Simulation summary

Formula  Symmetry  Case  Method  Result
manganese gallium nitride  Pm-3m  in the ferromagnetic phase  HSE  computed band-gap energy 0.0 eV
V2NbKO8  Pnma  -  r2SCAN+rVV10  V/N 14 Å^3/atom
Sn3ZrSe8  P-3m1  free-standing 2D crystal, 1 ML  r2SCAN+D3(BJ)  energy of cleavage 0.3 J m⁻²
rutile tin dioxide  P4_2/mnm  biaxial ε_∥ = +0.75%, (001) plane  GGA-PBE  harmonic mean of the directional hole effective masses 1.471 m₀; strain energy 1.041 meV/atom; mean in-plane stress σ_∥ (positive = tensile) 1.988 GPa